DFT (r2SCAN) predicts that ordered BeSe0.5S0.5 [P-4m2, tetragonal] (temperature: 300) has a LTC in the direction of easiest heat flow at room temperature from the phonon Boltzmann equation at the r2SCAN level of 85.89 W m-1 K-1, an isotopically pure average lattice thermal conductivity at room temperature (r2SCAN, BTE) of 99.56 W m-1 K-1, a proportion of heat-carrying phonon scattering due to four-phonon interactions in an r2SCAN BTE calculation at room temperature of 4.4 %, a mean free path above which phonons carry half of the heat at room temperature (Boltzmann transport, r²SCAN) of 222.5 nm, an a-axis lattice thermal conductivity at room temperature (r2SCAN, phonon BTE) of 85.89 W m-1 K-1 and a lattice thermal cond. κ_latt ∥ b (T = 300 K, r2SCAN, Boltzmann eq.) of 85.89 W m-1 K-1.
r²SCAN+rVV10 shifted to the HSE06 gap predicts that TbAgTe2 [P-421m] has an ordinary refractive index at 589 nm of 3.80 and a refractive index n in the crystallographic c direction at λ = 589 nm of 3.71.
DFT (PBEsol) predicts that La5GaTe4 [I4/m, tetragonal] has a bulk modulus K of 59 GPa.
r²SCAN+rVV10 predicts that KBa4Bi3O [I4/mcm] has an average self-force constant of K of 29 N/m, an average self-force constant of Ba of 65 N/m, an average self-force constant of Bi of 59 N/m and an average self-force constant of O of 72 N/m.
DFT (r2SCAN) gives TiNiPtGa [I-4m2] a Ti 3d orbital occupancy per atom of 2.9, an occupied Ti 3d band center relative to the Fermi level of -2.56 eV, a Ni 3d orbital occupancy per atom of 8.8, an occupied Ni 3d band center relative to the Fermi level of -2.33 eV, a Pt 5d orbital occupancy per atom of 8.9 and an occupied Pt 5d band center relative to the Fermi level of -4.48 eV.
r²SCAN, with a whole hole predicts that (CF4)(NOF3) [R3m] (element: N, hole: whole) has a N K-edge energy at the first inflection point (full core hole) of 407.2 eV, a position of the first N K-edge XANES peak (full core hole) of 407.6 eV, a X-ray absorption cross section at the first maximum of the nitrogen K edge in the full-core-hole approximation of 18.866 Mb and an energy of the strongest N K-edge peak (full core hole) of 407.6 eV.
r²SCAN+U gives Li3FeIn2O6 [C2/m] a closest Fe–O contact distance of 2.06 Å, a closest Li–O contact distance of 2.09 Å and a closest In–O contact distance of 2.17 Å.
DFT-LDA predicts that MnGaGe [P4/nmm, tetragonal] (in the ferromagnetic phase) (remark: doubtful: the result may owe much to the strain of another method's geometry) has a maximum atom-resolved spin moment of 2.180 μ_B. When MnGaGe (Cu2Sb type, P4/nmm) is measured, the ordered moment is 1.66 μB (for Mn, M(I) site).
DFT (PBEsol) predicts that ScCoC [P4_2/mmc, tetragonal] (ferromagnetic (100) sheets with alternating magnetization) has an atomic volume of 12.6 Å³/atom.
hybrid DFT (HSE06) predicts that Ba2TaMoO6 [Fm-3m, cubic] has a calculated minimum direct band gap of 2.07 eV.
DFT (r2SCAN) predicts that CaAu5In [I-4m2, tetragonal] has a C11 of 137 GPa, a C12 of 91.6 GPa, a C13 of 81.7 GPa, a C33 of 178 GPa, a C44 of 9.5 GPa and a C66 of 29.0 GPa.
DFT-LDA gives CaTiZnGa [F-43m] (on the lattice of CaScZnGa) an average DOS within approximately ±0.2 eV of the Fermi level of 1.093 states/eV per atom, a ⟨vF⟩ of 2.172 10⁵ m/s, an electron spin polarization in an energy window around EF of 10.56 % and a maximum atom-resolved spin moment of 0.308 μ_B.
DFT (r2SCAN) gives NaSr3SbO6 [R-3c, rhombohedral] (300 K) a κL along a of 4.6 W m-1 K-1, a b-direction phonon thermal conductivity kph of 4.6 W m-1 K-1 and a κ_lat (c axis) of 5.5 W m-1 K-1.
DFT (r2SCAN) predicts that a neutral O vacancy in TiO(SO4) [C2/c] (site 8f at 0.22 0.03 0.67, O-rich) has a ΔEf without atomic relaxation of 3.07 eV and a net magnetic moment change Δμ of 0.0 μ_B.
DFT (r2SCAN) gives RbTl2F8 [C2/m] a μ_0M_s of 0.073 T.
DFT (r2SCAN) predicts that Mg4PdBi [C2/c, monoclinic] has a DOS at the Fermi level (SOC included) of 0.31 per eV per atom.
DFT (r2SCAN) predicts that SrCa3Ru4O12 [Pm] has a calculated band gap Eg of 0.00 eV.
DFT (r2SCAN) gives Cr2FeCo9 [P4/mmm, tetragonal] an interband ε2 at 3 eV of 19 and an interband ε2 at 5 eV of 5.3.
HSE06+D3(BJ) gives TiSnS2Se2 [Cm] (-2.4% uniaxial strain along [010]) an average DOS within approximately ±0.2 eV of the Fermi level of 0.133 states/eV per atom, a strain energy of 4.799 meV atom⁻¹ and a uniaxial stress (tension positive) of -2.702 GPa.
DFT (r2SCAN) predicts that PtSi3P2 [P1, triclinic] has a Pt-projected mean phonon frequency of 137 cm-1, a Si-projected mean phonon frequency of 350 cm-1 and a P-projected mean phonon frequency of 340 cm-1.
DFT (r2SCAN) predicts that YNiRh2B [P4/mmm, tetragonal] has a perceptual lightness L* of 82, a color coordinate a* of -4, a b* coordinate in CIELAB colour space of 8 and a colour coordinate C* (CIELAB) of 9.
DFT (r2SCAN) predicts that the (10-10) face of Cu3Sn [P6_3/mmc, hexagonal] has an electron work function of 4.49 eV.
DFT (r2SCAN) predicts that Hf2Al4C5 [R-3m, rhombohedral] has a Hf 5d orbital occupancy per atom of 2.7, an Al 3p orbital occupancy per atom of 1.5, a C 2p orbital occupancy per atom of 3.7 and an occupied C 2p band center relative to the Fermi level of -2.92 eV.
DFT (r2SCAN) predicts that Y5Co2Pt [I4/mcm, tetragonal] has a dNN(Co–Co) of 2.18 Å, a closest Y–Co contact distance of 2.90 Å and a closest Y–Pt contact distance of 3.06 Å.